La2Ni6GaSi in C2/m / DFT (r2SCAN) / states at the Fermi level per eV per atom of its element (La 5d): 0.64 / states at the Fermi level per eV per atom of its element (La 4f): 0.058 / states at the Fermi level per eV per atom of its element (Ni 3d): 0.55 / states at the Fermi level per eV per atom of its element (Ga 4s): 0.041 / states at the Fermi level per eV per atom of its element (Ga 4p): 0.49 / states at the Fermi level per eV per atom of its element (Si 3p): 0.54